Simulation summary

Crystal & Space group & Functional & Cell volume V [Å³] & Number of formula units Z & Volume per atom [Å³] \\
\hline
MoTa3 & Pmma & r2SCAN meta-GGA & 138.8 & 2 & 17.35 \\